InCu3S2 (C2/m) | HSE06 | unit-cell volume: 438.9 Å³ | number of atoms in the cell: 24 | volume per atom: 18.29 Å³
AgCuIn$_{2}$Se$_{4}$ (silver copper indium selenide) (I-42m, No. 121) | LDA | volume of the conventional unit cell (16 atoms): 401.4 Å³ | volume per atom: 25.08 Å³
Nb$_{4}$C$_{2}$BiS (P-6m2, No. 187) | r2SCAN | cell volume (Z = 1): 122.2 Å³ | volume per atom: 15.27 Å³
InAl$_{2}$GaSe$_{6}$ (indium aluminum gallium selenide) (R3, No. 146) | MACE-MPA-0 (machine-learned potential) | unit cell volume (hexagonal axes, 30 atoms): 673.9 Å³